First-principles data

Crystal; Space group; Functional; Result
YAgGa2; #62; r2SCAN; "bare plasma frequency ωpl 1.50 eV; root mean square (RMS) electron velocity on the Fermi surface 4.34 ×10⁵ m/s; product of resistivity and mean free path 104 ×10⁻¹⁶ Ω m²; lowest plasma frequency ωp 0.94 eV; largest principal value of ωp 1.71 eV; product of bulk resistivity and mean free path (ρ0λ) along the optimal axis 81.5 ×10⁻¹⁶ Ω m²"
Zr10Ga3Sb3; #189; r2SCAN; "bare plasma frequency ωpl 2.41 eV; root mean square (RMS) electron velocity on the Fermi surface 3.25 ×10⁵ m/s; product of resistivity and mean free path 29.3 ×10⁻¹⁶ Ω m²; lowest plasma frequency ωp 2.12 eV; largest principal value of ωp 2.89 eV; product of bulk resistivity and mean free path (ρ0λ) along the optimal axis 22.1 ×10⁻¹⁶ Ω m²"
La4Pd3Te8; #115; r2SCAN+rVV10; "bare plasma frequency ωpl 4.51 eV; root mean square (RMS) electron velocity on the Fermi surface 12.3 ×10⁵ m/s; product of resistivity and mean free path 30.2 ×10⁻¹⁶ Ω m²; lowest plasma frequency ωp 0.24 eV; largest principal value of ωp 5.52 eV; product of bulk resistivity and mean free path (ρ0λ) along the optimal axis 20.2 ×10⁻¹⁶ Ω m²"
VCoB3; #63; r2SCAN; "bare plasma frequency ωpl 3.63 eV; root mean square (RMS) electron velocity on the Fermi surface 3.39 ×10⁵ m/s; product of resistivity and mean free path 13.8 ×10⁻¹⁶ Ω m²; lowest plasma frequency ωp 2.70 eV; largest principal value of ωp 4.11 eV; product of bulk resistivity and mean free path (ρ0λ) along the optimal axis 10.6 ×10⁻¹⁶ Ω m²"
CuInGa; #47; r2SCAN; "bare plasma frequency ωpl 6.61 eV; root mean square (RMS) electron velocity on the Fermi surface 10.5 ×10⁵ m/s; product of resistivity and mean free path 12.3 ×10⁻¹⁶ Ω m²; lowest plasma frequency ωp 6.32 eV; largest principal value of ωp 7.10 eV; product of bulk resistivity and mean free path (ρ0λ) along the optimal axis 11.3 ×10⁻¹⁶ Ω m²"
η-AuSn4; #68; r2SCAN; "bare plasma frequency ωpl 5.35 eV; root mean square (RMS) electron velocity on the Fermi surface 7.95 ×10⁵ m/s; product of resistivity and mean free path 15.0 ×10⁻¹⁶ Ω m²; lowest plasma frequency ωp 5.22 eV; largest principal value of ωp 5.55 eV; product of bulk resistivity and mean free path (ρ0λ) along the optimal axis 13.5 ×10⁻¹⁶ Ω m²"
Sc2RhAu; #123; r2SCAN; "bare plasma frequency ωpl 6.12 eV; root mean square (RMS) electron velocity on the Fermi surface 6.72 ×10⁵ m/s; product of resistivity and mean free path 9.22 ×10⁻¹⁶ Ω m²; lowest plasma frequency ωp 5.04 eV; largest principal value of ωp 6.59 eV; product of bulk resistivity and mean free path (ρ0λ) along the optimal axis 8.17 ×10⁻¹⁶ Ω m²"
LaCo; #166; r2SCAN+rVV10; "bare plasma frequency ωpl 2.77 eV; root mean square (RMS) electron velocity on the Fermi surface 3.21 ×10⁵ m/s; product of resistivity and mean free path 22.8 ×10⁻¹⁶ Ω m²; lowest plasma frequency ωp 1.60 eV; largest principal value of ωp 3.20 eV; product of bulk resistivity and mean free path (ρ0λ) along the optimal axis 17.4 ×10⁻¹⁶ Ω m²"
V4AlC2; #63; r2SCAN; "bare plasma frequency ωpl 3.03 eV; root mean square (RMS) electron velocity on the Fermi surface 2.74 ×10⁵ m/s; product of resistivity and mean free path 15.4 ×10⁻¹⁶ Ω m²; lowest plasma frequency ωp 2.06 eV; largest principal value of ωp 3.85 eV; product of bulk resistivity and mean free path (ρ0λ) along the optimal axis 9.63 ×10⁻¹⁶ Ω m²"
Sc2V4Ga3C3; C2/c; r2SCAN; "bare plasma frequency ωpl 1.96 eV; root mean square (RMS) electron velocity on the Fermi surface 1.86 ×10⁵ m/s; product of resistivity and mean free path 26.2 ×10⁻¹⁶ Ω m²; lowest plasma frequency ωp 1.58 eV; largest principal value of ωp 2.32 eV; product of bulk resistivity and mean free path (ρ0λ) along the optimal axis 19.4 ×10⁻¹⁶ Ω m²"
Sc4PtZn3; P4/mmm; r2SCAN; "bare plasma frequency ωpl 4.43 eV; root mean square (RMS) electron velocity on the Fermi surface 4.54 ×10⁵ m/s; product of resistivity and mean free path 12.2 ×10⁻¹⁶ Ω m²; lowest plasma frequency ωp 3.85 eV; largest principal value of ωp 4.69 eV; product of bulk resistivity and mean free path (ρ0λ) along the optimal axis 11.2 ×10⁻¹⁶ Ω m²"
B2 TiCo; Pm-3m; r2SCAN; "bare plasma frequency ωpl 4.70 eV; root mean square (RMS) electron velocity on the Fermi surface 4.42 ×10⁵ m/s; product of resistivity and mean free path 10.1 ×10⁻¹⁶ Ω m²; current spin polarization 59 %"